Simulation summary

| Compound | Space group | Method | Result |
|---|---|---|---|
| Ni3Zn2Al | P-3m1 | r2SCAN | mean net atomic charge of Ni from Bader analysis -0.74 e; mean net atomic charge of Zn from Bader analysis 0.21 e; mean net atomic charge of Al from Bader analysis 1.81 e |
| Sc3Zr3CuTe2 | P-62m | r2SCAN | mean net atomic charge of Sc from Bader analysis 1.33 e; mean net atomic charge of Zr from Bader analysis 0.61 e; mean net atomic charge of Cu from Bader analysis -2.12 e; mean net atomic charge of Te from Bader analysis -1.85 e |
| Sc₂Mg₃Au₂Zn | P4̄m2, no. 115 | r2SCAN | mean net atomic charge of Sc from Bader analysis 1.47 e; mean net atomic charge of Mg from Bader analysis 1.40 e; mean net atomic charge of Au from Bader analysis -3.09 e; mean net atomic charge of Zn from Bader analysis -0.97 e |
| Ag₃CrO₄F | P4̄3m, no. 215 | r2SCAN | mean net atomic charge of Ag from Bader analysis 0.79 e; mean net atomic charge of Cr from Bader analysis 2.15 e; mean net atomic charge of O from Bader analysis -0.94 e; mean net atomic charge of F from Bader analysis -0.75 e |